DFT results

We ran r²SCAN+U on pyrochlore Lu2V2O7 in Fd-3m and found that its Lu root mean square displacement (1D RMSD) at 298 K is 0.099 angstrom, its V root mean square displacement (1D RMSD) at 298 K is 0.077 angstrom and its O root mean square displacement (1D RMSD) at 298 K is 0.083 angstrom.
We ran r²SCAN shifted to the HSE06 gap on NpCa₂S₄ in Pbam, No. 55 and found that its calculated absorption onset relative to the band gap is 0.17 eV, its optical absorption edge at 10 μm⁻¹ (direct transitions only) is 3.05 eV, its linear absorption coefficient (direct transitions, 589 nm) is 0.00 per μm and its ideal solar cell efficiency for a 0.5 μm thick absorber with direct absorption only is 9.8 %.
We ran HSE06 hybrid DFT on Rh₂SbTe₂ in P6₃/mmc, No. 194 and found that its calculated band-gap energy is 0.00 eV.
We ran HSE06 hybrid DFT on double perovskite strontium nickel molybdate in I4/m, No. 87 and found that its calculated minimum vertical gap between the valence and conduction bands is 3.38 eV.
When MgB2O4 in Cccm is calculated with B3LYP, the wavenumber of the lowest-lying optical phonon at the Brillouin zone centre (negative if imaginary) is -52.73 cm-1.
When C14 Co₂Ta in P6₃/mmc, No. 194 (+1.5% uniaxial strain parallel to [112̄0]) is calculated with EAM (force field), the elastic strain energy is 1.678 meV per atom and the uniaxial normal stress (compression negative) is 2.722 GPa.
We ran r²SCAN+U and HSE06 on helvine (Mn₄Be₃Si₃O₁₂S) (remark: signs depend on the cell's orientation) and found that its piezoelectric strain coefficient d14 is 3.1 pC/N.
We ran r²SCAN+U on MnBO₃ in C2/c, No. 15 (T = 600 K) and found that its lattice thermal conductivity is 7.4 W/m·K, its κL (isotopically pure) is 7.5 W/m·K, its phonon thermal conductivity for a grain size of 100 nm is 6.2 W/m·K, its lattice thermal diffusivity is 1.9 mm²/s, its constant-volume heat capacity is 3.83 MJ/(m³ K) and its Cv-weighted anharmonic phonon linewidth as % of frequency is 2.1.
When C₁₀H₄Sb₂S₂ in P2₁/c, No. 14 is calculated with SOGGA, the calculated band-gap energy is 0.00 eV.
We ran r2SCAN meta-GGA on AgZnGa4 in P2/c and found that its principal component of the electric field gradient at the silver site is 2.12 ×10²¹ V/m², its EFG asymmetry (Ag) is 0.03, its principal component of the electric field gradient at the zinc site is -2.54 ×10²¹ V/m², its EFG asymmetry (Zn) is 0.36, its Zn NQCC (absolute value) is 7.48 MHz and its Zn NQR frequency ν_NQR (highest line) is 2.19 MHz.
When Sb substituting for Ta in TaPd in P4/nmm (1 in 16) is calculated with AM05, the average DOS within approximately ±0.4 eV of the Fermi level is 0.533 states/eV per atom.
We ran r2SCAN meta-GGA on ThSrCs₂O₄ in P2/m, No. 10 and found that its energy spacing of the two uppermost valence bands is 0.29 eV.
In experiments on PbS (Fm-3m), a = 5.94 Å (300 K) and the density is 7.58 g/cm³ (galena, specific gravity). When rock-salt lead sulphide is calculated with r²SCAN+rVV10, the lattice parameter along the a axis is 5.942 angstrom, the theoretical density is 7.576 g cm⁻³ and the average nearest-neighbor distance is 2.971 angstrom.
When Ga_Si substitutional impurity at the NiSi₂(111)∥Si(111) interface, type-B orientation (1.95·10¹⁴ at./cm²) is calculated with r2SCAN meta-GGA (remark: an idealized interface; this method failed its lab check), the electron injection barrier at the contact is 0.73 eV and the ΦBp is 0.05 eV.
We ran PBEsol+DMFT on Pt8Ni in I4/mmm and found that its largest long-lived d-shell local moment in the paramagnetic state is 0.540 Bohr magnetons, its max. d-shell μ_inst is 1.061 Bohr magnetons and its m*/m_band is 1.301.
We ran GGA-PBEsol on Ag₂Au₂ZrScMg₂ in P4̄m2, No. 115 and found that its elastic modulus C33 is 134.3 GPa, its elastic modulus C44 is 52.01 GPa, its Poisson's ratio (Voigt–Reuss–Hill average) is 0.353, its isotropic aggregate VP is 4.089 km/s, its shear sound speed (polycrystalline) is 1.950 km/s and its elastic-constant Debye temperature TD is 247.9 K.
When Pd3V2S8 in P-3m1 is calculated with HSE06 + SOC, the undoped electrical conductivity over relaxation time along the a axis at 900 K is 0.00021 ×10¹⁸ per Ω m s and the ratio of c-axis electrical conductivity to relaxation time at 900 K without doping is 0.00050 ×10¹⁸ per Ω m s.
When FeBrCl₅ in C2, No. 5 is calculated with HSE06 hybrid DFT, the calculated band-gap energy is 0.50 eV.
When beta1-trinickel silicide is calculated with TM, the average DOS within approximately ±0.4 eV of the Fermi level is 0.618 states/eV per atom.
When a neutral missing Ti atom (next to 1 N and 2 O) in Ti₈N₄O in P4̄m2, No. 115 (26-atom supercell, elemental reference states) is calculated with GGA-PBEsol, the formation energy is 2.74 eV.
When Al₃PtHf₃Ge₂ in P6̄2m, No. 189 is calculated with r2SCAN meta-GGA, the density of electronic states at εF is 0.56 per eV per atom.
When RbCsGeSeS₂ in C2/m, No. 12 is calculated with r²SCAN+rVV10, the energy spacing of the two uppermost valence bands is 0.10 eV.
When PtZnEu₂Ba₂O₈ in Pnma, No. 62 is calculated with r2SCAN meta-GGA, the net magnetic moment μ is 0.86 μB per atom.
We ran r²SCAN+rVV10 on the LuS(100)/FeS₂(100) interface and found that its minimum atom–atom distance between film and substrate is 2.55 angstrom and its interfacial dipole energy is -2.43 eV.